filled beta-Mn-type Ni2Mo3N; r²SCAN, from the optical spectrum; free-carrier plasma frequency ωp 1.51 eV
tetragonal CuNaSeF (#129); r²SCAN+rVV10, from the optical spectrum; free-carrier plasma frequency ωp 2.96 eV
CaSc3O3N (Pm-3m); r²SCAN, from the optical spectrum; free-carrier plasma frequency ωp 5.52 eV
rhombohedral Dy3Se2 (#166); r²SCAN+rVV10, from the optical spectrum; free-carrier plasma frequency ωp 2.86 eV
tetragonal Pd4Se (#114); r²SCAN, from the optical spectrum; free-carrier plasma frequency ωp 2.61 eV
cubic Fe3P (#225); r²SCAN, from the optical spectrum; free-carrier plasma frequency ωp 6.10 eV
rhombohedral Li3F2 (#166); r²SCAN+rVV10, from the optical spectrum; free-carrier plasma frequency ωp 3.84 eV